crystal  symmetry  method  atomic volume [Å3/atom]
Bi2LaAlO6  R3, no. 146  MACE-MPA-0+D3(BJ) (machine-learned potential)  14.3